{"formula": "R-3m BaTiF6(01-12) on R-3c InBO3(10-14)", "xc": "r²SCAN+rVV10", "work of separation [J/m^2]": 0.93, "d_min (film–substrate) [angstrom]": 2.13, "dipole potential step across the interface [eV]": -0.13}
{"formula": "cubic YbHg(111)/zinc-blende AlSb(111)A junction, fit 3", "xc": "r²SCAN+rVV10", "remark": "this method failed a lab check: work of separation", "work of separation [J/m^2]": 1.45}
{"formula": "rhombohedral KLaS2(0001)/rhombohedral Ga2O3(0001) junction", "xc": "r²SCAN+rVV10", "work of separation [J/m^2]": 0.67, "d_min (film–substrate) [angstrom]": 2.38, "dipole potential step across the interface [eV]": -2.74}
{"formula": "monoclinic SrAl4O7(001)/antifluorite Mg2Si(110) junction", "xc": "r²SCAN+rVV10", "work of separation [J/m^2]": 1.50, "d_min (film–substrate) [angstrom]": 1.99, "dipole potential step across the interface [eV]": -0.21}
{"formula": "cubic GaAs(110)/monoclinic In6S7(100) junction", "xc": "r²SCAN+rVV10", "work of separation [J/m^2]": 0.827, "d_min (film–substrate) [angstrom]": 2.28, "dipole potential step across the interface [eV]": -0.351}
{"formula": "cubic BaZrO3(100)/tetragonal NiF2(100) junction", "xc": "r²SCAN+rVV10", "work of separation [J/m^2]": 1.06, "d_min (film–substrate) [angstrom]": 2.03, "dipole potential step across the interface [eV]": -2.05}
{"formula": "tetragonal Y2BiO2(001)/C15 HfMo2(100) junction", "xc": "r²SCAN+rVV10", "work of separation [J/m^2]": 3.33, "d_min (film–substrate) [angstrom]": 2.89, "contact potential difference [eV]": 1.29}
{"formula": "monoclinic V2O5(001)/tetragonal ZrO2(101) junction", "xc": "r²SCAN+rVV10", "work of separation [J/m^2]": 0.53, "d_min (film–substrate) [angstrom]": 2.30, "dipole potential step across the interface [eV]": 0.10}